ScCuS₂ in R3m was studied in r²SCAN shifted to the HSE06 gap, where its ordinary index n_o at 589 nm (E ⊥ c) equals 3.16 and its n_c(589 nm) equals 3.26.
P vacancy in ZnSiAsP in I212121 was studied in r²SCAN with HSE06 band edges, where its zero-phonon line for hole capture in charge state -1 equals 1.06 eV, its Franck–Condon shift for hole capture at charge -1 equals 0.49 eV, its ⟨ħω⟩ (h⁺ capture, initial q = -1) equals 13 meV, its lower-bound Huang-Rhys factor for capture of a hole by the defect with charge -1 equals 36.4, its crossing-point barrier for nonradiative multiphonon hole capture by the center in charge state -1 equals 0.17 eV and its PL peak position for radiative hole capture by the -1 charge state equals 0.58 eV.
Within BLYP, InZnAuBa in R3m is found to have an average volume per atom of 30 Å3/atom.
Al₄PtSi in R3̄m was studied in r2SCAN, where its formation energy from the elements equals -0.5 eV per atom.